| compound | symmetry | case | method | lattice thermal conductivity κ_L in the c direction at 300 K from the phonon BTE with the r2SCAN functional [W/mK] |
|---|---|---|---|---|
| HfLu2O5 | Cmcm | temperature: 300 | r2SCAN | 14.86 |
| Bi8Sn2CuCo9Zr10 | P-4 | temperature: 300 | r2SCAN | 11.35 |
| Ga3O4 | C2/m | temperature: 300 | r2SCAN | 6.75 |
| NaCaTmS3 | Imm2 | temperature: 300 | r2SCAN+rVV10 | 4.31 |